With r2SCAN, we obtain for SrLaGaO4 (I4mm) an energy above hull (E_hull) of 0.0 meV/atom, an energy of cohesion of 5.84 eV/atom and a crystal density of 6.42 g/cm^3. Measurements on SrLaGaO4 (K2NiF4 type, I4/mmm) find a density of 6.388 g/cm³.

With r2SCAN, we obtain for HfTi2Ir2In3 (Amm2) a real relative permittivity (n² − k²) at 633 nm of -1.5 and an ε_2 at 633 nm of 27.